We ran MACE-MPA-0 (machine-learned potential) on triclinic BaSrB$_2$S$_5$ (P1, no. 1) and found that its conventional cell volume is 244.8 Å³ and its number of atoms in the cell is 9.
We ran DFT-r2SCAN on trigonal ScIn$_2$N$_3$ (P3m1, no. 156) and found that its conventional cell volume (Z = 1) is 91.56 Å³.